First-principles data

## Nb₂RuNi [P4/mmm]
r²SCAN results
volume of the unit cell (Z = 1): 59.53 Å³

## MnNiAlSi [F4̄3m]
GGA-PBE results
volume of the unit cell: 183.1 Å³
number of atoms in the cell: 16

## Sc₂CO [R3̄m]
GGA-PBEsol results
volume of the unit cell (hexagonal axes, Z = 6): 317.8 Å³

## CdHgTe₂ [P4̄m2]
r²SCAN results
volume of the unit cell: 141.5 Å³
number of formula units Z: 1

## Fe₆PtNi [I4/mmm]
GGA-PBEsol results
volume of the unit cell: 188.1 Å³
number of atoms in the cell: 16

## Hf₂ReZn [Fm3̄m]
GGA-PBEsol results
volume of the unit cell: 277.1 Å³
number of formula units Z: 4

## Cd₂ZnS₂Te [P1]
PET-MAD-S 1.6 (machine-learned potential) results
volume of the unit cell: 314.9 Å³
number of atoms in the cell: 12

## CsNbI₃ [P6₃/mmc]
r2SCAN+rVV10 results
volume of the unit cell (10 atoms): 384.6 Å³

## monoclinic LiYO₂
PET-OMAD-S (machine-learned potential) results
volume of the unit cell: 203.7 Å³
number of atoms in the cell: 16

## InAl₃BAs₅ [R3m]
GGA-PBEsol results
volume of the unit cell (hexagonal axes, 30 atoms): 663.0 Å³
volume per atom: 22.10 Å³

## wurtzite ZnSe [P63mc]
PBE+D4 results
volume of the unit cell: 90.93 Å³
number of atoms in the cell: 4

## 8H-ZnS [P63mc]
GGA-PBE results
volume of the unit cell (Z = 8): 322.7 Å³
volume per atom: 20.17 Å³

## KBiHf2Se6 [P4/mmm]
MACE-MPA-0 (machine-learned potential) results
volume of the unit cell (Z = 1): 280.7 Å³

## Sr2HfGeO6 [Fm-3m]
GGA-PBE results
volume of the unit cell (Z = 4): 509.7 Å³

## Zr₂SSe₃ [P1̄]
rVV10 results
volume of the unit cell: 312.9 Å³
number of atoms in the cell: 12

## Cr3Ni2Si [I41/a]
r2SCAN+rVV10 results
volume of the unit cell: 595.7 Å³
number of atoms in the cell: 48
volume per atom: 12.41 Å³

## AgRhS₂ [P2₁/m]
r²SCAN results
volume of the unit cell (8 atoms): 154.6 Å³
volume per atom: 19.33 Å³

## wurtzite AlAs [P63mc]
GGA-PBE results
volume of the unit cell (Z = 2): 94.35 Å³
volume per atom: 23.59 Å³

## Al₃BN₂As₂ [Cm]
HSE03 results
volume of the unit cell (Z = 2): 222.7 Å³

## BaAuP [Cmcm]
r2SCAN+rVV10 results
volume of the unit cell (Z = 4): 326.8 Å³
volume per atom: 27.23 Å³

## NaCa₂Ga₄ [Immm]
r²SCAN results
volume of the unit cell (Z = 2): 332.1 Å³
volume per atom: 23.72 Å³

## V2MoSe6 [C2/m]
r2SCAN+rVV10 results
volume of the unit cell (Z = 2): 362.3 Å³

## YbAlV₂O₈ [C2/m]
HSE results
volume of the unit cell (Z = 2): 300.5 Å³

## In₃P₂Sb [F222]
GGA-PBEsol results
volume of the unit cell: 689.8 Å³
number of formula units Z: 4